tetragonal Ag3LiSc4Se8 (space group I-4, No. 82) by PET-OMat-S (machine-learned potential) → volume of the conventional unit cell (32 atoms) 699.5 Å³
orthorhombic MoWS6 (space group Amm2, No. 38) by rev-vdW-DF2 → volume of the conventional unit cell 338.9 Å³, number of formula units Z 2
monoclinic WN (space group Cm, No. 8) by optB86b-vdW → volume of the conventional unit cell 87.70 Å³, number of atoms in the cell 8, volume per atom 10.96 Å³
monoclinic Cs2HOCl (space group P21/m, No. 11) by MACE-MPA-0 (machine-learned potential) → volume of the conventional unit cell (10 atoms) 298.7 Å³
orthorhombic Pd2Mg3Y (space group Immm, No. 71) by r2SCAN → volume of the conventional unit cell (24 atoms) 496.6 Å³
cubic MoKCs2Cl6 (space group Fm-3m, No. 225) by PBEsol → volume of the conventional unit cell (40 atoms) 1228 Å³, volume per atom 30.69 Å³
monoclinic Zr2YS4 (space group C2/m, No. 12) by r2SCAN → volume of the conventional unit cell (Z = 2) 296.1 Å³, volume per atom 21.15 Å³
trigonal Pd2HfP2 (space group P-3m1, No. 164) by PBEsol → volume of the conventional unit cell 79.90 Å³, number of atoms in the cell 5